First-principles data

- BaMg(CO3)2 [R-3c]: r2SCAN strongest IR peak position 1447 cm^-1, intensity of the strongest infrared line 5029 km/mol, IR intensity summed over all modes 7009 km/mol, highest longitudinal-optic (LO) polar mode frequency 1575 cm^-1
- CaV4O8 [Cm]: r²SCAN+U and HSE06 strongest IR peak position 456 cm^-1, intensity of the strongest infrared line 2318 km/mol, IR intensity summed over all modes 15733 km/mol, highest longitudinal-optic (LO) polar mode frequency 792 cm^-1
- trigonal Te [P3121]: r²SCAN+rVV10 and r²SCAN strongest IR peak position 89 cm^-1, intensity of the strongest infrared line 114 km/mol, IR intensity summed over all modes 171 km/mol, highest longitudinal-optic (LO) polar mode frequency 138 cm^-1
- Ca2Sb2S5 [P21/c]: r²SCAN+rVV10 and r²SCAN strongest IR peak position 240 cm^-1, intensity of the strongest infrared line 702 km/mol, IR intensity summed over all modes 4236 km/mol, highest longitudinal-optic (LO) polar mode frequency 355 cm^-1
- BaCu3O4 [Cmmm]: PBEsol+U strongest IR peak position 523 cm^-1, intensity of the strongest infrared line 1812 km/mol, IR intensity summed over all modes 4148 km/mol, highest longitudinal-optic (LO) polar mode frequency 611 cm^-1
- manganotapiolite (MnTa2O6): r²SCAN+U and HSE06 strongest IR peak position 206 cm^-1, intensity of the strongest infrared line 3873 km/mol, IR intensity summed over all modes 14116 km/mol, highest longitudinal-optic (LO) polar mode frequency 876 cm^-1
- Ba3Sc2O5Te [P4/mmm]: r2SCAN strongest IR peak position 277 cm^-1, intensity of the strongest infrared line 4909 km/mol, IR intensity summed over all modes 10359 km/mol, highest longitudinal-optic (LO) polar mode frequency 788 cm^-1
- AgMg2GaS4 [I-42m]: r2SCAN strongest IR peak position 343 cm^-1, intensity of the strongest infrared line 1144 km/mol, IR intensity summed over all modes 2609 km/mol, highest longitudinal-optic (LO) polar mode frequency 410 cm^-1
- InGeNbO6 [P42nm]: r2SCAN strongest IR peak position 378 cm^-1, intensity of the strongest infrared line 3235 km/mol, IR intensity summed over all modes 11442 km/mol, highest longitudinal-optic (LO) polar mode frequency 814 cm^-1
- ferroelectric LiNbO3: r2SCAN strongest IR peak position 579 cm^-1, intensity of the strongest infrared line 2242 km/mol, IR intensity summed over all modes 7701 km/mol, highest longitudinal-optic (LO) polar mode frequency 864 cm^-1
- α-CrF4: r²SCAN+U+rVV10 and HSE06 strongest IR peak position 523 cm^-1, intensity of the strongest infrared line 715 km/mol, IR intensity summed over all modes 1811 km/mol, highest longitudinal-optic (LO) polar mode frequency 845 cm^-1
- CuCrF5 [C2/c]: r²SCAN+U and HSE06 strongest IR peak position 590 cm^-1, intensity of the strongest infrared line 862 km/mol, IR intensity summed over all modes 2405 km/mol, highest longitudinal-optic (LO) polar mode frequency 754 cm^-1